Calculations on rhombohedral ordered Hg<sub>0.5</sub>Zn<sub>0.5</sub>Se (R3m, No. 160) with PBEsol yield a volume of the unit cell (hexagonal axes) of 306.2 Å³ and a number of atoms in the cell of 12. Calculations on CsCl-type PdZr with r2SCAN yield a volume of the unit cell (2 atoms) of 37.20 Å³. Calculations on Zr2CN (R-3m) with PBE yield a volume of the unit cell (hexagonal axes, 12 atoms) of 151.5 Å³. With PBEsol, we obtain for Ba3In2P4 (C2/c) a volume of the unit cell (36 atoms) of 1052 Å³ and a volume per atom of 29.21 Å³. With r2SCAN, we obtain for rhombohedral SnAu<sub>2</sub>Sb<sub>2</sub> (R-3m, No. 166) a volume of the unit cell (hexagonal axes, 15 atoms) of 361.5 Å³. Calculations on monoclinic C<sub>8</sub>H<sub>12</sub>Cu<sub>2</sub>O<sub>8</sub>P<sub>2</sub> (P2<sub>1</sub>/c, No. 14) with r2SCAN+rVV10 yield a volume of the unit cell (Z = 2) of 586.9 Å³ and a volume per atom of 9.170 Å³. With r2SCAN, we obtain for Ti2Nb3Re2Cu (P4/mmm) a volume of the unit cell of 127.3 Å³ and a number of formula units Z of 1. Calculations on monoclinic AlGa<sub>3</sub>N<sub>4</sub> (Cm, No. 8) with GFN1-xTB (tight binding) yield a volume of the unit cell of 204.8 Å³ and a number of formula units Z of 2. Calculations on rhombohedral Ni<sub>2</sub>IrCoSi<sub>8</sub> (R-3m, No. 166) with GFN1-xTB (tight binding) yield a volume of the unit cell (hexagonal axes, Z = 3) of 538.1 Å³. With PBEsol, we obtain for rock-salt NbC (Fm-3m) a volume of the unit cell (8 atoms) of 88.01 Å³. Calculations on ScAg8Zn2 (C2/m) with r2SCAN yield a volume of the unit cell (Z = 2) of 372.9 Å³. Calculations on orthorhombic SnSi<sub>2</sub>Ge<sub>3</sub> (Imm2, No. 44) with PBEsol yield a volume of the unit cell of 280.4 Å³ and a number of formula units Z of 2. Calculations on hexagonal Ti<sub>2</sub>TaC<sub>2</sub>Si (P-6m2, No. 187) with AM05 yield a volume of the unit cell (Z = 2) of 143.5 Å³ and a volume per atom of 11.96 Å³. With r2SCAN, we obtain for monoclinic Ni<sub>3</sub>Si<sub>4</sub> (C2/m, No. 12) a volume of the unit cell of 174.7 Å³ and a number of formula units Z of 2. Calculations on TiMo3S2Te6 (P3m1) with rev-vdW-DF2 yield a volume of the unit cell of 282.0 Å³ and a number of formula units Z of 1. Calculations on tetragonal AgTi<sub>2</sub> (I4/mmm, No. 139) with EAM (force field) yield a volume of the unit cell (Z = 2) of 107.4 Å³ and a volume per atom of 17.90 Å³. With r2SCAN, we obtain for CeNH (P4/nmm) a volume of the unit cell (6 atoms) of 86.04 Å³. Calculations on cubic CuAt (F-43m, No. 216) with r2SCAN yield a volume of the unit cell of 243.1 Å³, a number of atoms in the cell of 8 and a volume per atom of 30.39 Å³. With PET-OMAD-S (machine-learned potential), we obtain for rhombohedral PbCdSeTe (R3m, No. 160) a volume of the unit cell (hexagonal axes, 12 atoms) of 425.5 Å³. With CHGNet 0.3.0 (machine-learned potential), we obtain for CoCd5O6 (P3m1) a volume of the unit cell (12 atoms) of 195.0 Å³ and a volume per atom of 16.25 Å³. Calculations on trigonal CuLuS<sub>2</sub> (P3m1, No. 156) with SevenNet-0+D3(BJ) (machine-learned potential) yield a volume of the unit cell (Z = 1) of 75.44 Å³ and a volume per atom of 18.86 Å³. With PBEsol, we obtain for monoclinic InCa<sub>2</sub>SbO<sub>6</sub> (C2/m, No. 12) a volume of the unit cell (20 atoms) of 252.6 Å³. With r2SCAN, we obtain for orthorhombic Ti<sub>6</sub>Ge<sub>5</sub> (Ibam, No. 72) a volume of the unit cell (Z = 4) of 698.3 Å³. With PBEsol, we obtain for rhombohedral AgBa<sub>2</sub>P (R3m, No. 160) a volume of the unit cell (hexagonal axes, 12 atoms) of 438.4 Å³ and a volume per atom of 36.53 Å³.